Computed values

rhombohedral Li2SrCu2As2 (space group R-3m) / DFT (r2SCAN) / formation enthalpy -0.76 eV atom⁻¹
monoclinic BaZn2(PO4)2 (space group P21/c) / DFT (r2SCAN) / frequency of the most intense IR-active phonon 1001 cm-1 / highest infrared intensity among the vibrational modes 1434 km/mol / ΣI_IR 7707 km/mol / ω_LO,max 1151 cm-1
tetragonal Y4Ga2N (space group I4/mmm) / DFT (r2SCAN) (remark: metallic, and in good metals electrons carry most of the heat) / Wiedemann–Franz estimate of κ_e at T = 300 K 9.2 W/(m K) / B/G 1.84 / v_l 5.08 km/s / v_t 2.85 km/s / mean acoustic wave velocity 3.17 km/s / Θ_D 331 K / minimum lattice contribution to the thermal conductivity 0.74 W/(m K)
tetragonal BaVNiSb2 (space group I-4m2) / DFT (PBEsol) / atomic volume 24.0 Å³ per atom
trigonal RbAg3Cd(CN)6 (space group P312) / DFT (r2SCAN) / magnitude of C_Q(N) 3.38 MHz / highest-frequency N NQR line 2.56 MHz
tetragonal NbPd3 (001) with a cubic LaS (100) overlayer / r2SCAN+rVV10 / work per unit area to separate the interface into two free surfaces 2.03 J/m^2 / shortest interfacial contact distance 2.60 Å / contact potential across the interface -2.38 eV
La3CoAlS7 (space group P63) / DFT (r2SCAN) / valence-band hole effective mass within the ab plane 7.6 m_0 / hole effective mass along c 4.7 m_0
tetragonal MgFe2SiP (space group I4mm), at the lattice parameters of CdFe2SiP / PBEsol+DMFT / largest long-lived d-shell local moment in the paramagnetic state 0.266 μ_B / largest instantaneous d-electron local moment 1.663 μ_B / quasi-particle mass in units of the bare band mass 1.373
rhombohedral Bi3Mg2Sb3O14 (space group R-3m) / DFT (r2SCAN) / number of electrons in occupied 6s states per Bi atom 1.9 / occupied Bi 6s band center relative to the valence band maximum -8.19 eV / number of electrons in occupied 6p states per Bi atom 1.2 / occupied Bi 6p band center relative to the valence band maximum -3.79 eV / number of electrons in occupied 5s states per Sb atom 0.7 / occupied Sb 5s band center relative to the valence band maximum -8.55 eV
hexagonal Nd3AgSiS7 (space group P63) / DFT (r2SCAN) / √⟨u²⟩ per Cartesian component for Ag at 0 K 0.043 Å / √⟨u²⟩ per Cartesian component for Nd at 0 K 0.036 Å / √⟨u²⟩ per Cartesian component for Si at 0 K 0.047 Å / √⟨u²⟩ per Cartesian component for S at 0 K 0.051 Å
orthorhombic KGd2CuSe4 (space group Cmcm) / r2SCAN+rVV10 / bulk modulus B 50 GPa
trigonal Bi4As2S3 (space group P-3m1) / r2SCAN+rVV10 shifted to the HSE06 gap / theoretical onset energy in excess of the band gap E_g 0.26 eV / E_onset (direct absorption, α = 10/μm) 1.38 eV / direct-transition absorption coefficient α(589 nm) 80 per μm / ideal solar cell efficiency for a 0.5 μm thick absorber with direct absorption only 23.7 %
orthorhombic Na3NpO4 (space group Fmmm) / r2SCAN and HSE06 / ε_∞ 3.28 / refr. index 1.81 / birefringence 0.116 / below-bandgap Fresnel reflectance 0.083 / electronic polarisability 10.9 Å³ per formula unit / ω_LO,max 733 cm-1
tetragonal tricalcium aluminate (Ca3Al2O6) (space group I4/mmm) / DFT (r2SCAN) / effective mass of electrons in the (001) plane 0.62 m_0 / effective electron mass in the c direction 1.4 m_0
rhombohedral MgSc2HfSe6 (space group R3) / hybrid DFT (HSE06) / theoretical band gap E_g 1.98 eV
trigonal Ag6Cu3F14 (space group P3) / hybrid DFT (HSE06) / theoretical band gap E_g 0.00 eV
orthorhombic Ba2CrS3 (space group Pnma) / r2SCAN+rVV10 / Ba-projected mean phonon frequency 88 cm-1 / Cr-projected mean phonon frequency 179 cm-1 / S-projected mean phonon frequency 194 cm-1
orthorhombic Cs2CdBr3Cl (space group Immm) / r2SCAN+rVV10 / atomic volume 36.4 Å³ per atom
orthorhombic ScMgZn6 (space group Amm2) / DFT (r2SCAN) / unscreened Drude plasma energy 5.37 eV / lowest of the three principal unscreened plasma energies 5.01 eV / lowest plasmon energy 12.88 eV / plasmonic quality factor −ε_1/ε_2 at 633 nm 0.41 / opaque-surface solar absorptance α_sol 30 % / T_vis of a 10 nm film 18 %
monoclinic AgCuGa2Te3S (space group Cm), +1.5% biaxial strain parallel to (001) / hybrid DFT (HSE06) / theoretical direct band gap 0.526 eV
tetragonal K3Zn2F7 (space group I4/mmm), vacancy on the K sublattice (V(K)), Wyckoff position 4e (0, 0, 0.18), at the chemical potential limit most favorable to the defect / r2SCAN with HSE06 band edges (remark: further charges may be stable) / formation energy in the 0 charge state with the Fermi level at the valence band maximum 0.80 eV / formation energy in the -1 charge state with the Fermi level at the valence band maximum 2.30 eV
hexagonal Rb2GeSi3O9 (space group P63/m), T = 600 K / DFT (r2SCAN) / force from third-order IFCs as % of that from second-order IFCs at classical thermal displacements 20 / four-phonon percentage of the total scattering rate of heat-carrying phonons 16 / percentage contribution of tunneling to thermal conductivity 30
alpha-zinc diphosphide (space group P43212), under +4.5% shear between [001] and [100] / DFT (r2SCAN) / energy relative to the unstrained structure 6.090 meV per atom / shear stress τ 2.199 GPa
NaCl-type scandium bismuthide / r2SCAN+rVV10 / reflectance at 450 nm 48 % / reflectance at 550 nm 47 % / reflectance at 633 nm 47 % / reflectance at 650 nm 47 %